At the CHGNet 0.3.0 (machine-learned potential) level, Ni (Fm-3m) shows a conventional cell volume of 43.00 Å³ and a number of atoms in the cell of 4.

According to HSE, CsRbIn2O2 (Cm) has a conventional cell volume of 324.4 Å³, a number of formula units Z of 2 and a volume per atom of 27.03 Å³.

At the PET-OMAD-S (machine-learned potential) level, α-RbN3 shows a unit-cell volume (Z = 4) of 291.9 Å³.

According to r²SCAN, Li3PdO2F (Pmmm) has a cell volume V of 67.55 Å³ and a number of atoms in the cell of 7.